crystal; symmetry; case; method; lowest optical phonon at Γ (negative if imaginary) by PBEsol [cm⁻¹]; highest phonon at Γ without the LO shift by PBEsol [cm⁻¹]; lowest phonon among the waves that double the cell (negative if imaginary) by PBEsol [cm⁻¹]; most imaginary phonon (negative, or 0 if there is none) by PBEsol [cm⁻¹]; top of the phonon spectrum by PBEsol [cm⁻¹]; mean phonon frequency by PBEsol [cm⁻¹]
ScHf2Sn; Cmcm; element: Sc; PBEsol, harmonic; 66; 198; 24; 0; 205; 130